First-principles data

[DFT-r2SCAN] Sr2Sn3O8 [C2/m]: conventional cell volume (Z = 2) = 388.4 Å³, volume per atom = 14.94 Å³
[PBE+D3(BJ)] ZrSnSe4 [P-3m1]: conventional cell volume = 300.2 Å³, number of formula units Z = 2
[DFT-r2SCAN] tetragonal Hf₂CaSrO₆ [#123]: conventional cell volume = 137.8 Å³, number of formula units Z = 1, volume per atom = 13.79 Å³
[r²SCAN+U] triclinic Ni₁₂LiCsSb₂O₁₈ [#1]: conventional cell volume = 394.7 Å³, number of formula units Z = 1, volume per atom = 11.61 Å³
[DFT-r2SCAN] HfTa2C3 [Immm]: conventional cell volume (12 atoms) = 138.0 Å³
[r²SCAN+rVV10] 2H-tin disulfide [#164]: conventional cell volume = 69.24 Å³, number of atoms in the cell = 3
[DFT-PBE] tetragonal Al₃PAs₂ [#119]: conventional cell volume (12 atoms) = 271.3 Å³
[DFT (LDA)] trigonal Cd₆SSe₃Te₂ [#156]: conventional cell volume (12 atoms) = 347.3 Å³, volume per atom = 28.94 Å³
[PET-OMat-S (machine-learned potential)] cubic ZnAuZrMg [#216]: conventional cell volume = 295.0 Å³, number of atoms in the cell = 16
[DFT-r2SCAN] MgBeSe2 [I-42d]: conventional cell volume = 341.4 Å³, number of formula units Z = 4, volume per atom = 21.34 Å³
[HSE06+D3] Li2CdSnTe4 [I-42m]: conventional cell volume (16 atoms) = 487.2 Å³, volume per atom = 30.45 Å³
[DFT-r2SCAN] tetragonal RuNb₅Ge₂ [#115]: conventional cell volume (8 atoms) = 130.5 Å³
[DFT-r2SCAN] cubic silicon tetraiodide [#205]: conventional cell volume (Z = 8) = 1864 Å³
[DFT-r2SCAN] K4Ca4Bi3As [I4mm]: conventional cell volume = 937.4 Å³, number of formula units Z = 2
[DFT-r2SCAN] orthorhombic KGeNO [#29]: conventional cell volume = 242.5 Å³, number of formula units Z = 4
[WC] rhombohedral Nb₂MgC [#160]: conventional cell volume (hexagonal axes) = 190.1 Å³, number of formula units Z = 3, volume per atom = 15.84 Å³